First-principles data

We ran r2SCAN on Ni3Ti-type Pd3Zr and found that its ħω_ph at 50% of cumulative ρ(77 K) is 16 meV. We ran r2SCAN on Mg2Ni3P (space group R-3m) and found that its ħω_ph at 50% of cumulative ρ(77 K) is 20 meV. When α′-Ag3In (space group Pm-3m) is calculated with r2SCAN, the ħω_ph at 50% of cumulative ρ(77 K) is 8.6 meV. We ran r2SCAN on yttrium cobalt silicide (YCo2Si2) (space group I4/mmm, tetragonal) and found that its ħω_ph at 50% of cumulative ρ(77 K) is 19 meV. When hcp Mg (space group P6_3/mmc, hexagonal) is calculated with r2SCAN, the ħω_ph at 50% of cumulative ρ(77 K) is 18 meV. When Nb2BN (space group Cmcm, orthorhombic) is calculated with r2SCAN, the ħω_ph at 50% of cumulative ρ(77 K) is 16 meV.